First-principles data

Formula; Space group; Case; Theory; Remark; Result
Hf4AlSn; I422; -; DFT (r2SCAN); -; "spectral reflectance R(λ) at 450 nm 49 %; spectral reflectance R(λ) at 550 nm 45 %; spectral reflectance R(λ) at 633 nm 45 %; spectral reflectance R(λ) at 650 nm 45 %"
SrMgP3O2N5; P21/c; Al on Mg's site, in the growth that favours it most; r2SCAN with HSE06 band edges; further charges may be stable; "charge-state +1 formation energy (EF at the VB maximum) -1.72 eV; charge-state -1 formation energy (EF at the VB maximum) 8.35 eV"
Zr3Ag2Zn4; P-3m1; -; DFT (r2SCAN); -; "principal component of the electric field gradient at the silver site 4.48 ×10²¹ V/m²; EFG asymmetry (Ag) 0.00"
MgAu4In; Cmmm; -; DFT (r2SCAN); -; "orbital-resolved DOS at EF for Au 5d (eV⁻¹ per Au atom) 0.060; orbital-resolved DOS at EF for In 5s (eV⁻¹ per In atom) 0.14; orbital-resolved DOS at EF for In 5p (eV⁻¹ per In atom) 0.34"
SrPtZn; P4/nmm; -; optB88-vdW; -; density of states within about 0.2 eV of the Fermi energy 0.320 states/eV per atom
Ac2ZnCoO6; Fm-3m; -; r2SCAN+U; -; Co-site μ_spin magnitude (incl. SOC) 1.08 Bohr magnetons
YLuAg2Te4; P-3m1; 1/1 superlattice; DFT-PBEsol; -; "C44 22.85 GPa; isotropic Poisson ratio (VRH) 0.329; aggregate compressional wave velocity VP 3.415 km s⁻¹; aggregate shear-wave velocity VS 1.724 km s⁻¹; Debye temperature (elastic) 192.0 K"
parawollastonite (monocalcium silicate); P21/c; Ca-site vacancy (V_Ca), at (0.03, 0.12, 0.25) on a 4e lattice site; r2SCAN with HSE06 band edges; -; "ZPL energy for electron capture by the -1 charge state 4.19 eV; lattice reorganization energy λ (e⁻ capture, initial q = -1) 1.38 eV; average phonon energy for electron capture in charge state -1 84 meV; Huang–Rhys factor S (lower bound, electron capture, q = -1) 16.4; classical barrier for nonradiative electron capture in the -1 charge state 1.43 eV; emission peak energy for radiative electron capture in charge state -1 2.81 eV"
ordered Hf3Zr0.5Ti0.5N; P4/mmm; -; SevenNet-l3i5 (machine-learned potential); -; lowest Γ-point phonon frequency excluding acoustic modes (imaginary reported as negative) 45.99 1/cm
TaFe2Al; P4/mmm; -; RPA@PBEsol; doubtful: it includes the strain energy of another functional's geometry; formation energy per atom -0.3 eV per atom
hexagonal niobium disilicide; -; neutral Si-site vacancy (V_Si), Si-rich; DFT (r2SCAN); -; "defect formation energy (no ionic relaxation) 2.73 eV; change in net magnetisation 0.0 Bohr magnetons"
hexagonal GaN(11-20)/layered perovskite Ca3Ti2O7(100) junction; -; -; r2SCAN+rVV10 with HSE06 band edges; -; "valence band offset Ev(film) − Ev(substrate) 2.20 eV; conduction band offset Ec(film) − Ec(substrate) 1.37 eV"